First-principles data

| crystal | symmetry | system | functional | κL along c at 300 K (r2SCAN+U, phonon BTE) [W m⁻¹ K⁻¹] |
|---|---|---|---|---|
| BaCu6O4 | P21/c | temperature: 300 | r²SCAN+U | 0.70 |